Computed values

* antifluorite K2O [Fm-3m]: GGA-PBE volume of the unit cell 270.6 Å³, number of formula units Z 4
* AgBSe2 [I-42d]: r²SCAN volume of the conventional unit cell 305.9 Å³, number of formula units Z 4
* MgY3O [Pm-3m]: r²SCAN unit cell volume (Z = 1) 113.0 Å³
* TaW3 [Cmmm]: LAK conventional cell volume (Z = 2) 133.8 Å³, volume per atom 16.72 Å³
* P2Sc3Se [Immm]: WC volume of the unit cell (Z = 2) 224.9 Å³, volume per atom 18.74 Å³
* GeN8Si4Zr [R3m]: PET-MAD-S 1.6 (machine-learned potential) conventional cell volume (hexagonal axes) 398.7 Å³, number of formula units Z 3, volume per atom 9.492 Å³
* HfO8Sn2Zr [P222]: vdW-DF unit cell volume 145.2 Å³, number of formula units Z 1
* BaYb2CuO5 [Pnma]: PBE0 unit cell volume 477.7 Å³, number of atoms in the cell 36, volume per atom 13.27 Å³
* cesium metatitanate [Cmcm]: r²SCAN cell volume V 475.2 Å³, number of atoms in the cell 24
* Pa2Te9Th [P2_1/c]: optB86b-vdW cell volume 1618 Å³, number of formula units Z 4, volume per atom 33.70 Å³
* ilmenite-type manganese metagermanate [R-3]: SevenNet-l3i5 (machine-learned potential) cell volume (hexagonal axes, 30 atoms) 327.4 Å³, volume per atom 10.91 Å³
* W4Cr3ReSn4 [Amm2]: r²SCAN+rVV10 cell volume (24 atoms) 412.9 Å³, volume per atom 17.20 Å³